DFT results

With r2SCAN meta-GGA, we obtain for DyCo6Ge6 (space group P6/mmm) a DOS at the Fermi level of 0.23 per eV per atom.

Calculations on Ca$_2$Ru$_2$O$_7$ (space group Ima2) with r2SCAN meta-GGA yield an elastic stiffness C11 of 259 GPa, an elastic stiffness C12 of 103 GPa, an elastic stiffness C13 of 120 GPa, an elastic stiffness C22 of 230 GPa, an elastic stiffness C23 of 86.5 GPa and an elastic stiffness C33 of 336 GPa.

With DD-RSH-CAM, we obtain for In on Si's site in β-MoSi2 (space group P6222) a charge-state transition level (1-/0) referenced to the VBM of 0.00 eV and a charge-state transition level (1-/0) under the CBM of 0.37 eV.

Calculations on Ta$_2$WMn (space group Pmma) with BEEF-vdW yield a N(E) within ~0.2 eV of E$_F$ of 0.556 states/eV per atom.